r²SCAN+U predicts that MgMn₄Si₈O₂₂ in P1̄, triclinic has a highest spin moment in any atom-centred sphere of 3.96 μB.
r²SCAN gives K₂HfF₆ in C2/c, monoclinic (T = 300 K) an intragranular κ_lat along the a axis (grain size 100 nm) of 1.2 W/m-K, a b-axis κ_ph within one 100 nm crystallite of 0.76 W/m-K and an intragrain lattice thermal conductivity along c for a grain size of 100 nm of 1.3 W/m-K.
r²SCAN+rVV10 predicts that amorphous Bi39Ta37Zr24 oxide (remark: a learned potential made the glass) has a dens. of 7.80 g/cm3.
r²SCAN predicts that the (10-11) surface of Cu3MgFe2O8 in R-3m (ending in half a plane of O over Fe) has a workfunction of 5.72 eV.
r²SCAN+rVV10 predicts that amorphous Si79Ti21 oxide (remark: a learned potential made the glass; the cells have voids) has an isochoric specific heat capacity from harmonic phonons at 100 K of 0.264 J g⁻¹ K⁻¹, an isochoric specific heat capacity from harmonic phonons at 150 K of 0.409 J g⁻¹ K⁻¹, an isochoric specific heat capacity from harmonic phonons at 200 K of 0.530 J g⁻¹ K⁻¹, an isochoric specific heat capacity from harmonic phonons at 250 K of 0.631 J g⁻¹ K⁻¹, an isochoric specific heat capacity from harmonic phonons at room temperature of 0.715 J g⁻¹ K⁻¹ and an isochoric specific heat capacity from harmonic phonons at 400 K of 0.843 J g⁻¹ K⁻¹.
r²SCAN gives YAu₈ in I4/mmm, tetragonal an interband ε_2 at 0.5 eV of 135, an interband ε_2 at 0.75 eV of 67, an interband ε_2 at 1 eV of 40, an interband ε_2 at 1.25 eV of 32, an interband ε_2 at 1.5 eV of 19 and an interband ε_2 at 2 eV of 8.6.
r²SCAN predicts that Y₂AuSn in P2₁/m, monoclinic has an Y 4d orbital occupancy per atom of 2.0, a barycentre of the filled part of the Y 4d band referenced to the Fermi energy of -2.26 eV, an Au 5d orbital occupancy per atom of 9.5, a barycentre of the filled part of the Au 5d band referenced to the Fermi energy of -5.18 eV, a Sn 5s orbital occupancy per atom of 1.4 and a barycentre of the filled part of the Sn 5s band referenced to the Fermi energy of -7.63 eV.
r²SCAN predicts that FrK₂Sc(PO₄)₂ in P3̄m1, trigonal has a V/N of 15.0 Å3/atom.
r²SCAN predicts that Ru₂TaGe in I4/mmm, tetragonal has a volume-normalised absorption cross-section of a small spherical particle in water over 400–700 nm of 3.8 μm²/μm³ and a volume-normalised absorption cross-section of a small spherical particle in water over 700–1350 nm of 2.9 μm²/μm³.
r²SCAN+rVV10 with HSE06 band edges gives SrZrO₃(100) (Pm3̄m)/Ag₂SiS₃(001) (P2₁/c) a hole barrier from SrZrO₃ into Ag₂SiS₃ of -0.72 eV and an electron barrier from Ag₂SiS₃ into SrZrO₃ of 1.62 eV.
r²SCAN gives K₂NpF₈ in I4/mmm, tetragonal a J_s of 0.055 T.
r²SCAN gives the (010) surface of Mg₂Ag₂In in C2/c, monoclinic (Mg₂Ag₂-terminated, with In beneath) a workfunction of 3.93 eV.
r²SCAN gives Hf₃MnFe₈ in R3m, rhombohedral an average volume of hafnium atoms by Bader partitioning of 14.1 Å3, an average volume of manganese atoms by Bader partitioning of 13.7 Å3 and an average volume of iron atoms by Bader partitioning of 14.0 Å3.
r²SCAN+rVV10 gives the TiAl(101) (P4/mmm)/Ta₂O₅(100) (C2/c) interface a shortest nearest-neighbor distance across the interface of 1.94 angstrom and an interfacial dipole of -0.18 eV.
r²SCAN predicts that Sr₄As₂N in I4/mmm, tetragonal has a Weiss temperature of 310 K.
HSE06, with r²SCAN's spin-orbit correction gives Ga₄GeSb₂Te in I4̄, tetragonal (wavelength: 940, thickness: 600, diameter: 5, bias: 1.2, gap: HSE06, bands: hse06) a calculated photodiode band gap of 0.65 eV.